At the r2SCAN level, Pt9Cu2Ag (P4/mmm) shows a Pt 5d partial density of states at the Fermi level per eV per Pt atom of 0.80, a Cu 3d partial density of states at the Fermi level per eV per Cu atom of 0.27 and an Ag 4d partial density of states at the Fermi level per eV per Ag atom of 0.12. At the r2SCAN level, HfTi2MnCo8 (R3m) shows a Hf 5d partial density of states at the Fermi level per eV per Hf atom of 0.47, a Ti 3d partial density of states at the Fermi level per eV per Ti atom of 0.73, a Mn 3d partial density of states at the Fermi level per eV per Mn atom of 0.25 and a Co 3d partial density of states at the Fermi level per eV per Co atom of 0.76. At the r2SCAN level, Sc2Rh3Ir3 (Pmmm) shows a Sc 3d partial density of states at the Fermi level per eV per Sc atom of 0.53, a Rh 4d partial density of states at the Fermi level per eV per Rh atom of 0.81 and an Ir 5d partial density of states at the Fermi level per eV per Ir atom of 0.97. According to r2SCAN+U, MgV6O15 (P1) has a V 3d partial density of states at the Fermi level per eV per V atom of 0.13 and an O 2p partial density of states at the Fermi level per eV per O atom of 0.014. At the r2SCAN level, Ca6P2NS (P2_1/c) shows a Ca 3d partial density of states at the Fermi level per eV per Ca atom of 0.18, a P 3p partial density of states at the Fermi level per eV per P atom of 0.046, a N 2p partial density of states at the Fermi level per eV per N atom of 0.017 and a S 3p partial density of states at the Fermi level per eV per S atom of 0.021. According to r2SCAN, Ti6Sn2N (P-3m1) has a Ti 3d partial density of states at the Fermi level per eV per Ti atom of 0.90, a Sn 5s partial density of states at the Fermi level per eV per Sn atom of 0.005, a Sn 5p partial density of states at the Fermi level per eV per Sn atom of 0.091 and a N 2p partial density of states at the Fermi level per eV per N atom of 0.043. According to r2SCAN, Zr2SnGeTe2 (P-4m2) has a Zr 4d partial density of states at the Fermi level per eV per Zr atom of 0.33, a Sn 5s partial density of states at the Fermi level per eV per Sn atom of 0.014, a Sn 5p partial density of states at the Fermi level per eV per Sn atom of 0.070, a Ge 4s partial density of states at the Fermi level per eV per Ge atom of 0.019, a Ge 4p partial density of states at the Fermi level per eV per Ge atom of 0.057 and a Te 5s partial density of states at the Fermi level per eV per Te atom of 0.003. At the r2SCAN level, MnPtAu6 (C2/m) shows a Mn 3d partial density of states at the Fermi level per eV per Mn atom of 0.27, a Pt 5d partial density of states at the Fermi level per eV per Pt atom of 0.39 and an Au 5d partial density of states at the Fermi level per eV per Au atom of 0.096.